Calculations on LiBaSb (space group P63/mmc) with GGA-PBEsol yield a lowest zone-center optical phonon frequency (negative if imaginary) of 64.03 1/cm, an average linear CTE at 300 K of 13.81 ppm/K, a basal-plane linear expansion coefficient α⊥ at 300 K of 21.57 ppm/K, a linear thermal expansion coefficient parallel to the c axis at 300 K of -1.705 ppm/K, a heat-capacity-weighted average of the mode Grüneisen parameters at 300 K of 1.064 and a molar heat capacity at constant pressure and 300 K of 71.31 J/(mol K).

Calculations on SrCu2Si2 (space group I4/mmm) with GGA-PBEsol yield a lowest zone-center optical phonon frequency (negative if imaginary) of 92.38 1/cm, an average linear CTE at 300 K of 13.50 ppm/K, a heat-capacity-weighted average of the mode Grüneisen parameters at 300 K of 1.675, a molar heat capacity at constant pressure and 300 K of 118.35 J/(mol K) and an entropy S at T = 298.15 K of 154.35 J/(mol K).